Computed values

At the r²SCAN level, FeIrCuGa (F-43m) shows a Fe spin moment magnitude (with SOC) of 3.07 μB, an Ir spin moment magnitude (with SOC) of 0.27 μB and a total spin magnetization with SOC of 3.19 μB per formula unit.
According to r²SCAN, Hf<sub>3</sub>Mn<sub>4</sub>Ge<sub>4</sub> (Immm) has a Hf spin moment magnitude (with SOC) of 0.19 μB and a Mn spin moment magnitude (with SOC) of 3.14 μB.
According to r²SCAN, PbSc<sub>2</sub>NpO<sub>8</sub> (Cmmm) has a Np spin moment magnitude (with SOC) of 0.93 μB.
At the r2SCAN+rVV10 level, CsHgPu2Cl8 (P2/m) shows a Pu spin moment magnitude (with SOC) of 4.08 μB.
At the r2SCAN+U level, Sn<sub>2</sub>MoO<sub>6</sub> (P321) shows a Mo spin moment magnitude (with SOC) of 1.12 μB.
At the r2SCAN+rVV10 level, Hg<sub>2</sub>NbBr<sub>5</sub> (I4mm) shows a Nb spin moment magnitude (with SOC) of 0.30 μB.
At the r2SCAN+U level, K<sub>2</sub>YPuO<sub>6</sub> (Fm-3m) shows a Pu spin moment magnitude (with SOC) of 1.13 μB.
At the r2SCAN+rVV10 level, RbCuMnTe<sub>2</sub> (I-4m2) shows a Mn spin moment magnitude (with SOC) of 4.16 μB.